Computed values

r2SCAN meta-GGA predicts that Ca5Ge3O11 (space group P-1) (at 600 K) has a third-order anharmonic force in classically sampled thermal configurations as a percent of the harmonic force of 23, a four-phonon share of heat-carrying phonon scattering in per cent of 22 and a percentage of lattice thermal conductivity from wave-like tunnelling of 59.
r2SCAN meta-GGA predicts that AgPbCl3 (space group Pm) has an ε(0) of 13.5.
r²SCAN+rVV10 predicts that Ca₂CdBi₂ (space group Cmc2₁) has a phonon thermal conductivity κ_ph in the direction where it is highest, from the Boltzmann equation with r2SCAN at 300 K of 0.70 W/(m K).
r²SCAN+U predicts that Sr2BiFeO6 (space group P21/c) has a magnitude of the Bi quadrupole coupling constant of 22.6 MHz, a maximum bismuth nuclear quadrupole resonance (NQR) frequency of 3.74 MHz, an electric field gradient V_zz at Fe of 0.27 ×10²¹ V/m² and a η_Q(Fe) of 0.44.
r2SCAN meta-GGA gives LaNiRhSb₂ (space group P4/nmm) a formation energy from the elements of -0.84 eV atom⁻¹.
DFT (PBEsol) gives BiAlS₃ (space group P2₁/m) a directionally averaged long-wavelength refractive index of 3.018.
optB88-vdW predicts that Mg₂Nb₂Ti (space group I4/mmm) (remark: doubtful: it includes the strain energy of another functional's geometry) has a formation energy from the elements of 0.13 eV atom⁻¹.
r2SCAN meta-GGA predicts that Zr3Ir (space group Cmcm) has a partial DOS of Zr 4d states at E_F per eV and Zr atom of 1.15 and a partial DOS of Ir 5d states at E_F per eV and Ir atom of 0.36.
HSE06 hybrid DFT predicts that YCuTeS (space group P2₁/c) has a theoretical electronic band gap of 1.13 eV.
r²SCAN+rVV10 predicts that Bi₂Cu₂ScO₄S₂ (space group I4/mmm) has a formation energy from the elements of -1.53 eV atom⁻¹.
r²SCAN+D3(BJ)-ATM gives Cd4In6O12Te (space group I-43m) a theoretical electronic band gap of 1.31 eV.
r2SCAN meta-GGA predicts that C₂₀H₂₄CdCl₂N₈ (space group P-1) has a r2SCAN E_g w/o SOC of 2.97 eV.
r2SCAN meta-GGA predicts that Sc₂Fe₆Ge₃ (space group P-62m) has a bulk modulus K of 112 GPa.
LC-ωPBE predicts that orthorhombic PdSe₂ (space group Pbca) (using the r²SCAN-relaxed structure) has a theoretical min. direct gap of 6.12 eV.
r²SCAN+rVV10 gives LiPbSb (space group P4/nmm) a VB1–VB2 splitting of 0.41 eV.
r²SCAN+SOC gives holes in Al₆Ge₅ (space group R-3c) (remark: The undoped crystal's own electrons and holes change the coefficient by 10 μV/K or more up to 10¹⁸ per cm³ at 600 K and up to 10¹⁹ at 900 K, and the second set's often at heavier doping and lower temperature too. Those values, of which some even have their sign reversed, hang on the gap, and on giving electrons and holes the same relaxation time. r2SCAN usually makes a gap too narrow. HSE06 gives these bands a gap of 0.78 eV) a maximum PF/τ at 300 K with a Seebeck coefficient of at least 100 μV/K in magnitude of 5.6 ×10¹⁰ W/(m K² s).
r²SCAN+rVV10 gives C₁₄H₁₀CoN₆O₄ (space group Cc) a density-of-states mass of conduction electrons of 20 mₑ, a N_C (300 K) of 2.2e+21 per cm³, a splitting between the lowest CB and the next like-spin CB of 0.59 eV, a hole density-of-states effective mass of 26 mₑ, a N_V (300 K) of 3.2e+21 per cm³ and a separation of the two highest valence bands in the VBM spin channel of 0.01 eV.
r²SCAN+rVV10 predicts that C10H6Br2O (space group P212121) has a hull distance of 211 meV per atom, a cohesive energy per atom of 5.17 eV atom⁻¹ and a volumetric mass density of 2.23 g/cm^3.
HSE06 hybrid DFT predicts that aluminum replacing zinc in ordered Mg₀.₅Zn₀.₅O (space group Pmc2₁) (remark: further charges may be stable) has a donor level (+/0) above E_v of 3.77 eV and a donor level (+/0) below E_c of 0.08 eV.
r2SCAN meta-GGA predicts that Sr5NpN5 (space group C2) has a max. atomic-sphere spin moment m_s of 1.21 μB.
r²SCAN+rVV10 predicts that Ca₅Sb₂Te₂ (space group Cmce) (remark: without LO-TO splitting) has a highest optical phonon frequency at Γ of 232 cm-1.
r2SCAN meta-GGA gives SrAg₂Al (space group Pnma) a hyperbolic bandwidth of 0.00 eV and a ⟨ε_2^inter⟩ (800–2500 nm) of 40.
HSE06 hybrid DFT gives Cs₂KNpF₆ (space group R-3m) a theoretical electronic band gap of 2.52 eV.
r2SCAN meta-GGA gives Au5In (space group Cmmm) a reflectance at 450 nm of 56 %, a reflectance at 550 nm of 67 %, a reflectance at 633 nm of 76 % and a reflectance at 650 nm of 77 %.
HSE06 hybrid DFT gives holes in NaEr(PO₄)F (space group C2/m) (remark: The holes are so heavy that they may hop rather than move in bands, which the calculation assumes) a max. power factor/τ (T = 300 K) of 18 ×10¹⁰ W/(m K² s), a max. power factor/τ (T = 600 K) of 19 ×10¹⁰ W/(m K² s) and a max. power factor/τ (T = 900 K) of 19 ×10¹⁰ W/(m K² s).
r²SCAN+rVV10 gives Rb₃La₃NpSe₈ (space group R-3m) an unsigned on-site spin magnetic moment (Np, w/ SOC) of 2.90 μB.
r²SCAN+rVV10 predicts that C₆H₇N₃O (space group C2/c) has a C 2p orbital occupancy per atom of 2.7, a VBM-referenced center of mass of the occupied C 2p partial DOS of -5.25 eV, a H 1s orbital occupancy per atom of 0.6, a VBM-referenced center of mass of the occupied H 1s partial DOS of -6.41 eV, an O 2p orbital occupancy per atom of 4.7 and a VBM-referenced center of mass of the occupied O 2p partial DOS of -2.96 eV.
r²SCAN+rVV10 with HSE06 band edges gives P63/mmc AuSn(10-11) on Pnma LaAsTe(101) (remark: this method failed a lab check: a barrier's change between two metals on one substrate) a Φ_Bn of 0.11 eV.
r2SCAN meta-GGA gives La2Fe (space group C2/m) a V/N of 29.9 Å³ per atom.
r2SCAN meta-GGA gives NaPO3NH3 (space group P63) (remark: signs depend on the cell's orientation) an electrooptic constant r51 of 1.83 pm/V, an electrooptic constant r13 of 1.38 pm/V, an electrooptic constant r33 of 1.01 pm/V and an electrooptic constant r41 of -0.01 pm/V.
r²SCAN+rVV10 gives Ba2GeTe5 (space group Cm) a formation energy from the elements of -1.03 eV atom⁻¹.
DFT (PBEsol) predicts that MgCN₂ (space group P6₃/mmc) has a lowest optical phonon frequency at Γ (imaginary shown as negative) of 30.34 cm-1, a directionally averaged lattice thermal conductivity κ_L at 300 K of 21.77 W/(m K), a phonon thermal conductivity perpendicular to the c-axis at 300 K of 21.62 W/(m K), a c-axis phonon thermal conductivity κ_ph at T = 300 K of 22.06 W/(m K) and an average κ_L at 300 K (isotopically pure) of 22.36 W/(m K).